First-principles data

- Bi2GeS4 (R-3m): r2SCAN+rVV10 Pugh ratio (K/G) 1.60, longitudinal sound velocity 3.48 km s⁻¹, S-wave velocity V_S 2.03 km s⁻¹, v_m 2.25 km s⁻¹, Θ_D 232 K, κ_ph,min 0.50 W m⁻¹ K⁻¹
- Ca3Se2S (P-3m1): r2SCAN+rVV10 max. phonon frequency 318 cm⁻¹, frequency of the highest longitudinal optical (LO) mode at the Γ point 318 cm⁻¹, average phonon wavenumber 171 cm⁻¹, T_D derived from the average phonon frequency 328 K, width of the largest phonon bandgap 0 cm⁻¹, zero-point energy 31.8 meV per atom
- BaO₇Pr₂Sc₂ (P4₂/mnm, no. 136): r2SCAN meta-GGA (remark: 4f levels left out) energy above hull (E_hull) 0.0 meV per atom, crystallographic density D_x 5.95 g/cm3
- CrSb₂Ti₄ (I4/mcm, no. 140): r2SCAN meta-GGA average Bader volume of Ti 12.1 Å³, average Bader volume of Cr 18.6 Å³, average Bader volume of Sb 33.5 Å³